1. MgSO4 (I-4), (100) surface, 5.2 Å film: PET-OMAD-S (machine-learned potential) surface energy per unit area 0.28 J/m2
2. Ag2CdGeTe4 (No. 7): DFT (r2SCAN) largest principal value of the r2SCAN BTE lattice thermal conductivity tensor at 300 K 0.95 W/mK
3. CsAuMnTe2 (No. 67): DFT (r2SCAN) (remark: not the ground state) atomic volume 35.6 Å3/atom
4. PtNi2Zn (No. 119): hybrid DFT (HSE06) calculated bandgap energy 0.00 eV
5. CaZn2P2(10-11)/V2MoO8(010) interface: r²SCAN+rVV10 smallest cross-interface atomic separation 1.99 angstrom
6. K6AtCl5 (No. 12): r²SCAN+rVV10 hole effective mass at 20° from the normal to the ab plane 4.2 mₑ, m* of holes at 20° from the a-axis 15 mₑ, hole effective mass along b 20 mₑ
7. NiAsO2 (No. 1): r²SCAN+U m_e* 1.90 mₑ
8. Ca3Hf2TaN6 (No. 12): DFT (r2SCAN) PDOS(E_F) of calcium 3d orbitals per eV per atom of Ca 0.14, PDOS(E_F) of hafnium 5d orbitals per eV per atom of Hf 0.19, PDOS(E_F) of tantalum 5d orbitals per eV per atom of Ta 0.53, PDOS(E_F) of nitrogen 2p orbitals per eV per atom of N 0.055
9. Mg2Ti3GaO8 (No. 166): DFT (r2SCAN) magnetic moment 0.21 μB per atom
10. Cs2YAcS4 (No. 10): r²SCAN+rVV10 shifted to the HSE06 gap absorption threshold for vertical transitions at α = 1 μm⁻¹ 3.38 eV, calculated absorption onset relative to the band gap 0.14 eV, absorption threshold for vertical transitions at α = 10 μm⁻¹ 3.84 eV, α_direct at λ = 589 nm 0.00 per μm, ideal solar cell efficiency for a 0.5 μm thick absorber with direct absorption only 1.8 %
11. NaAc3S4 (No. 221): r²SCAN+rVV10 DOS at E_F with SOC 0.25 per eV per atom
12. Al3TiN4 (Pm-3m), Ti 2p core level, reference: titanium, in space group 194: DFT (r2SCAN) core-level shift excluding final-state screening 0.87 eV